At the RPA@r2SCAN level, Ca2TeH2 (I4/mmm) shows a formation energy of -1.12 eV per atom.
At the r2SCAN and PBEsol+U level, ZnAlCrS4 (Imma) shows an electronic permittivity of 7.90, an ionic permittivity of 3.75, a refractive index of 2.81, a birefringence of 0.102, a reflectance below the gap of 0.226 and an electronic polarisability of 20.8 Å³ per formula unit.
According to r2SCAN+rVV10 and r2SCAN, Ag2ScAlTe4 (I-4) has an electron Frohlich coupling of 0.588, an electron polaron binding of 15 meV, an electron polaron mass of 0.82 m_e and a mean longitudinal polar phonon of 26 meV.
At the r2SCAN+D4 level, Sb2Te2S (R-3m) shows a bulk modulus of 29 GPa.
According to r2SCAN+rVV10, BaNiO3(10-10) [P63/mmc] on Li2PdO2(001) [Immm] has a work of separation of 1.20 J/m², a shortest distance across of 1.96 Å and an interface dipole of -1.33 eV.
According to ensemble Monte Carlo (on r2SCAN's valleys corrected by HSE06), Li2Ge2S5 (Pmm2) (bands: hse06, direction: fastest, kelvin: 300, field: 100, length: 50) has a maximum drift velocity of electrons of 1.85 10⁷ cm/s, a field at which electrons reach 90% of their maximum velocity of 180 kV/cm, a fall of the electrons' velocity between the field of its maximum and twice that field of 17 %, a drift velocity of electrons at 100 kV/cm of 1.23 10⁷ cm/s, a mean energy of electrons at 100 kV/cm of 0.059 eV and a mean velocity of electrons over their first 50 nm at 100 kV/cm of 1.18 10⁷ cm/s.
According to HSE06, Zr 3d5/2 core electrons in ordered PbZr0.25Ti0.75O3 (I4mm) has a binding energy from the valence band top of 178.52 eV.
At the OFR2 level, a neutral O self-interstitial in Mg6CrMnO8 (P4/mmm) (32 atoms per supercell, pure elements as reference) (remark: doubtful: it includes the strain energy of another functional's geometry) shows a formation energy of 0.36 eV.
At the r2SCAN level, Nb4AuC2As (P-6m2) shows a formation energy of -0.60 eV per atom.
According to PET-OMat-S (machine-learned potential), W5Te8 (C2/m) (+1.5% [001] uniaxial strain) has an energy relative to the unstrained cell of 1.679 meV/atom and a uniaxial stress, positive in tension of 1.475 GPa.
According to r2SCAN, Nb2Co3Si Laves phase (remark: metallic, and in good metals electrons carry most of the heat) has an electronic thermal conductivity by Wiedemann Franz at 300 K (PBEsol) of 6.9 W/(m K), a bulk over shear modulus of 1.75, a longitudinal sound speed of 6.58 km/s, a transverse sound speed of 3.75 km/s, a mean sound speed of 4.16 km/s, a Debye temperature of 533 K and a minimum lattice thermal conductivity of 1.4 W/(m K).
According to HISS, beta-YAl3 (R-3m) has a density of states within about 0.4 eV of the Fermi level of 0.279 states/eV per atom.
According to r2SCAN+rVV10, CsHg2InCl4 (P1) has a formation energy of -1.24 eV per atom.
According to r2SCAN, ZnSnP2O7 (P-1) has a nearest neighbours (P–O) of 1.50 Å, a nearest neighbours (Zn–O) of 1.91 Å and a nearest neighbours (Sn–O) of 2.17 Å.
According to r2SCAN, Hf2CuAs3 (P-4m2) has a mean Bader charge (Hf) of 1.74 e, a mean Bader charge (Cu) of -0.11 e and a mean Bader charge (As) of -1.12 e.
At the r2SCAN level, TlPd2F8 (C2/c) shows a states at the Fermi level of 0.20 per eV per atom.
According to r2SCAN+rVV10 with HSE06 band edges, a F atom occupying an O lattice site in PrOBr (P4/nmm) (at the chemical potential limit most favorable to the defect) (remark: further charges may be stable) has a formation energy with Fermi level in mid gap of -1.57 eV.
According to r2SCAN, CaTi2IrO8 (Cmmm) has a volume of 11.4 Å³ per atom.
According to r2SCAN+rVV10, melt-quenched amorphous Si5NH4 (1.798 g/cm3) (remark: a learned potential made the glass; the alloy has partly unmixed) has a pressure of 0.5 GPa.
At the PBEsol level, a PdAg2GaF6(110) slab (P-1) (6.5 Å slab) shows a work function of 6.74 eV.
According to PBEsol, Sc2MnAgC (P4/mmm) (remark: not the ground state) has a density of 5.742 g/cm³, a mean distance to the nearest neighbour of 2.237 Å, a lattice constant a of 4.541 Å, a lattice constant c of 3.713 Å and a mean distance from the Ag site to its 12 nearest neighbours of 3.026 Å.
According to r2SCAN+rVV10, C2H5N5 (P21/c) has a mean Bader charge (C) of 1.34 e, a mean Bader charge (H) of 0.40 e and a mean Bader charge (N) of -0.94 e.
According to revPBE, Ru2TiGe (Fm-3m) has a formation energy of -0.67 eV per atom.
According to r2SCAN+rVV10, Pm-3m ZrIr3(100) on Fm-3m MgS(100) (remark: this method failed a lab check: work of separation) has a work of separation of 1.98 J/m².